Simulation summary

When monoclinic ScOF is calculated with r2SCAN, the constant-volume heat capacity at 50 K is 4.8 J/(mol K), the constant-volume heat capacity at 100 K is 20.1 J/(mol K), the constant-volume heat capacity at 200 K is 45.9 J/(mol K), the constant-volume heat capacity at 298 K is 58.5 J/(mol K), the constant-volume heat capacity at 600 K is 69.9 J/(mol K) and the constant-volume heat capacity at 1000 K is 72.9 J/(mol K).
We ran PBEsol+DMFT on tetragonal Fe6Sc2N (space group P4/mmm, #123) (lattice fixed to that of Fe6Ga2N) and found that its Sommerfeld coefficient γ is 109.44 mJ/(mol K²).
We ran r2SCAN on orthorhombic NbRhB3 (space group Cmcm, #63) and found that its convex hull distance ΔE_hull is 0.0 meV atom⁻¹, its cohesive energy is 6.73 eV/atom, its DOS at EF is 0.23 per eV per atom, its bare linear specific-heat coefficient γb is 2.70 mJ/(mol K²) and its ρ_calc is 8.05 g/cm3.
We ran r2SCAN on tetragonal Nb2Co2InSb (space group I-42d, #122) and found that its constant-volume heat capacity at 50 K is 28.8 J/(mol K), its constant-volume heat capacity at 100 K is 82.8 J/(mol K), its constant-volume heat capacity at 200 K is 126.0 J/(mol K), its constant-volume heat capacity at 298 K is 138.6 J/(mol K), its constant-volume heat capacity at 600 K is 147.0 J/(mol K) and its constant-volume heat capacity at 1000 K is 148.8 J/(mol K).
We ran r2SCAN on monoclinic Mg2NbN3 (space group C2/c, #15) and found that its phonon entropy Sph(50 K) is 3.0 J/(mol K), its phonon entropy Sph(100 K) is 15.0 J/(mol K), its phonon entropy Sph(200 K) is 52.8 J/(mol K), its phonon entropy Sph(298 K) is 90.0 J/(mol K), its phonon entropy Sph(600 K) is 177.0 J/(mol K) and its phonon entropy Sph(1000 K) is 249.0 J/(mol K).
We ran r2SCAN on La6Co2Cu (space group Immm) and found that its convex hull distance ΔE_hull is 52 meV atom⁻¹, its cohesive energy is 4.13 eV/atom, its DOS at EF is 0.79 per eV per atom, its bare linear specific-heat coefficient γb is 16.74 mJ/(mol K²) and its ρ_calc is 6.82 g/cm3.
We ran r²SCAN+rVV10 on tetragonal Ta3NbSe2 (space group P4mm, #99) and found that its convex hull distance ΔE_hull is 7 meV atom⁻¹, its cohesive energy is 6.78 eV/atom, its DOS at EF is 0.58 per eV per atom, its bare linear specific-heat coefficient γb is 8.22 mJ/(mol K²), its ρ_calc is 11.65 g/cm3 and its formation energy per atom including spin-orbit coupling is -0.582 eV/atom.
We ran PBEsol+DMFT on trigonal TiV2S4Se2 (space group P-3m1, #164) and found that its Sommerfeld coefficient γ is 33.759 mJ/(mol K²).
We ran r2SCAN on CeIr3Si2 (space group Imma) and found that its convex hull distance ΔE_hull is 27 meV atom⁻¹, its cohesive energy is 6.80 eV/atom, its DOS at EF is 0.53 per eV per atom, its bare linear specific-heat coefficient γb is 7.50 mJ/(mol K²), its ρ_calc is 13.06 g/cm3 and its formation energy per atom including spin-orbit coupling is -1.001 eV/atom.
We ran r2SCAN on BiGaO3 (space group Pcca) and found that its phonon entropy Sph(50 K) is 13.0 J/(mol K), its phonon entropy Sph(100 K) is 38.0 J/(mol K), its phonon entropy Sph(200 K) is 83.5 J/(mol K), its phonon entropy Sph(298 K) is 120.0 J/(mol K), its phonon entropy Sph(600 K) is 196.5 J/(mol K) and its phonon entropy Sph(1000 K) is 257.5 J/(mol K).
When diamond cubic Si (space group Fd-3m) is calculated with r²SCAN, quasi-harmonic to first order, at constant pressure, with the electrons' part, if any, the constant-pressure heat capacity Cp at 300 K computed with the r2SCAN functional is 19.8 J/(mol K). In the lab, Si (Fd-3m) shows a heat capacity of 20 J/(mol K) (at STP).
We ran PBEsol+DMFT on CoNiPt2 (space group P-6m2) and found that its Sommerfeld coefficient γ is 84.24 mJ/(mol K²).
We ran r2SCAN on orthorhombic LaMoFe11 (space group Imm2, #44) and found that its convex hull distance ΔE_hull is 111 meV atom⁻¹, its cohesive energy is 4.57 eV/atom, its DOS at EF is 0.65 per eV per atom, its bare linear specific-heat coefficient γb is 20.0 mJ/(mol K²) and its ρ_calc is 7.82 g/cm3.
When Ta2VO6 (space group P42/mnm) is calculated with r²SCAN+U, the constant-volume heat capacity at 50 K is 23.4 J/(mol K), the constant-volume heat capacity at 100 K is 65.7 J/(mol K), the constant-volume heat capacity at 200 K is 133.2 J/(mol K), the constant-volume heat capacity at 298 K is 169.2 J/(mol K), the constant-volume heat capacity at 600 K is 207.0 J/(mol K) and the constant-volume heat capacity at 1000 K is 217.8 J/(mol K).
When orthorhombic V6RuRh (space group Cmmm, #65) is calculated with r2SCAN, the convex hull distance ΔE_hull is 38 meV atom⁻¹, the cohesive energy is 5.29 eV/atom, the DOS at EF is 0.75 per eV per atom, the bare linear specific-heat coefficient γb is 14.08 mJ/(mol K²) and the ρ_calc is 8.02 g/cm3.
When orthorhombic RbMgI3 (space group Pnma, #62) is calculated with r²SCAN+rVV10, the phonon entropy Sph(50 K) is 55.0 J/(mol K), the phonon entropy Sph(100 K) is 118.5 J/(mol K), the phonon entropy Sph(200 K) is 196.5 J/(mol K), the phonon entropy Sph(298 K) is 245.0 J/(mol K), the phonon entropy Sph(600 K) is 331.0 J/(mol K) and the phonon entropy Sph(1000 K) is 394.5 J/(mol K).
When tetragonal YbPd2Si2 (space group I4/mmm, #139) is calculated with r2SCAN, the convex hull distance ΔE_hull is 0.0 meV atom⁻¹, the cohesive energy is 4.80 eV/atom, the DOS at EF is 0.97 per eV per atom, the bare linear specific-heat coefficient γb is 11.45 mJ/(mol K²), the ρ_calc is 8.65 g/cm3 and the formation energy per atom including spin-orbit coupling is -0.892 eV/atom. Measurements on YbPd2Si2 (I4/mmm) find a Sommerfeld coefficient of 203 mJ/(mol K²) (ThCr2Si2 type).
When rhombohedral CaPtO3 (space group R-3, #148) is calculated with r²SCAN, quasi-harmonic to first order, at constant pressure, with the electrons' part, if any, the constant-pressure heat capacity Cp at 300 K computed with the r2SCAN functional is 96.0 J/(mol K).
When A15 Nb3Si is calculated with PBEsol+DMFT, the Sommerfeld coefficient γ is 13.076 mJ/(mol K²). Experimentally, it has a Sommerfeld coefficient of 24 mJ/(mol K²) (A15).
We ran r2SCAN on tetragonal AgAl5 (space group P4/mmm, #123) and found that its convex hull distance ΔE_hull is 28 meV atom⁻¹, its cohesive energy is 3.46 eV/atom, its DOS at EF is 0.35 per eV per atom, its bare linear specific-heat coefficient γb is 4.98 mJ/(mol K²) and its ρ_calc is 4.16 g/cm3.
When monoclinic RbCr3O8 (space group C2/m, #12) is calculated with r²SCAN+U, the constant-volume heat capacity at 50 K is 49 J/(mol K), the constant-volume heat capacity at 100 K is 103 J/(mol K), the constant-volume heat capacity at 200 K is 175 J/(mol K), the constant-volume heat capacity at 298 K is 216 J/(mol K), the constant-volume heat capacity at 600 K is 269 J/(mol K) and the constant-volume heat capacity at 1000 K is 287 J/(mol K).
When HfTiSi (space group I4/mmm) is calculated with PBEsol+DMFT, the Sommerfeld coefficient γ is 8.247 mJ/(mol K²).
We ran r2SCAN on Mg4HfAg5 (space group P4/mmm) and found that its convex hull distance ΔE_hull is 43 meV atom⁻¹, its cohesive energy is 2.90 eV/atom, its DOS at EF is 0.37 per eV per atom, its bare linear specific-heat coefficient γb is 8.6 mJ/(mol K²), its ρ_calc is 7.40 g/cm3 and its formation energy per atom including spin-orbit coupling is -0.148 eV/atom.
We ran r2SCAN on Mn3Bi2Se2 (space group C2/m) and found that its convex hull distance ΔE_hull is 176 meV atom⁻¹, its cohesive energy is 3.13 eV/atom, its DOS at EF is 0.30 per eV per atom, its bare linear specific-heat coefficient γb is 4.97 mJ/(mol K²), its ρ_calc is 7.49 g/cm3 and its formation energy per atom including spin-orbit coupling is -0.373 eV/atom.
We ran r2SCAN on orthorhombic La3AgZn3 (space group Imm2, #44) and found that its convex hull distance ΔE_hull is 34 meV atom⁻¹, its cohesive energy is 3.03 eV/atom, its DOS at EF is 0.90 per eV per atom, its bare linear specific-heat coefficient γb is 14.91 mJ/(mol K²) and its ρ_calc is 6.73 g/cm3.
When Sc4TiCd5 (space group P4/mmm) (+0.5% biaxial strain in the (110) plane) is calculated with PBEsol+DMFT, the Sommerfeld coefficient γ is 29.24 mJ/(mol K²).
When hexagonal LaPd6P4 (space group P-6m2, #187) is calculated with r2SCAN, the convex hull distance ΔE_hull is 125 meV atom⁻¹, the cohesive energy is 4.49 eV/atom, the DOS at EF is 0.41 per eV per atom, the bare linear specific-heat coefficient γb is 10.7 mJ/(mol K²) and the ρ_calc is 8.56 g/cm3.
When orthorhombic La2ZnInSe5 (space group Cmc21, #36) is calculated with r²SCAN+rVV10, the convex hull distance ΔE_hull is 81 meV atom⁻¹, the cohesive energy is 4.48 eV/atom, the DOS at EF is 0.37 per eV per atom, the bare linear specific-heat coefficient γb is 7.83 mJ/(mol K²) and the ρ_calc is 6.27 g/cm3.
We ran r2SCAN on orthorhombic SrPdCd2 (space group Cmcm, #63) and found that its phonon entropy Sph(50 K) is 33.2 J/(mol K), its phonon entropy Sph(100 K) is 83.2 J/(mol K), its phonon entropy Sph(200 K) is 146.4 J/(mol K), its phonon entropy Sph(298 K) is 184.8 J/(mol K), its phonon entropy Sph(600 K) is 254.0 J/(mol K) and its phonon entropy Sph(1000 K) is 304.8 J/(mol K).
We ran r2SCAN on monoclinic NiPt2Ge3 (space group C2/m, #12) and found that its convex hull distance ΔE_hull is 29 meV atom⁻¹, its cohesive energy is 4.99 eV/atom, its DOS at EF is 0.38 per eV per atom, its bare linear specific-heat coefficient γb is 5.40 mJ/(mol K²), its ρ_calc is 11.52 g/cm3 and its formation energy per atom including spin-orbit coupling is -0.363 eV/atom.
We ran PBEsol+DMFT on Ru6ZnGaSn4 (space group P6/mmm) and found that its Sommerfeld coefficient γ is 77.30 mJ/(mol K²).
We ran r2SCAN on monoclinic Ag6Au3In2 (space group C2/m, #12) and found that its convex hull distance ΔE_hull is 21 meV atom⁻¹, its cohesive energy is 3.04 eV/atom, its DOS at EF is 0.27 per eV per atom, its bare linear specific-heat coefficient γb is 7.0 mJ/(mol K²), its ρ_calc is 12.27 g/cm3 and its formation energy per atom including spin-orbit coupling is -0.107 eV/atom.